First-principles data

| compound | symmetry | case | theory | result |
|---|---|---|---|---|
| hexagonal Ti4GaC3 | P63/mmc, no. 194 | - | r²SCAN | resistivity rise at 300 K 0.42 % per K; resistivity at 77 K 2.4 μΩ cm; resistivity of 8nm wire along best of three axes at 300 K 30 μΩ cm; current weighted mean free path at 300 K 13 nm; Drude lifetime at 300 K 26 fs; electronic thermal conductivity by Wiedemann Franz at 300 K 38 W/(m K) |
| Ca4Sb6O19 | I23 | - | r²SCAN | electrons per atom (filled shells, Sb 5s) 0.7; band centre from the valence band top (filled shells, Sb 5s) -8.02 eV; electrons per atom (filled shells, Sb 5p) 1.1; band centre from the valence band top (filled shells, Sb 5p) -4.58 eV; electrons per atom (filled shells, O 2p) 5.1; band centre from the valence band top (filled shells, O 2p) -2.20 eV |
| rock-salt NbC | Fm-3m | +1.8% shear strain between [110] and [001] | HSE | density of states within about 0.2 eV of the Fermi level 0.286 states/eV per atom; mean Fermi velocity 10.28 10⁵ m/s; energy relative to the unstrained cell 2.454 meV/atom; shear stress 3.741 GPa |
| tetragonal FePdTeO6(100) surface | P42nm, no. 102 | outermost layer O, subsurface 2 O, from the bulk band edges | r²SCAN | surface electron affinity 6.59 eV |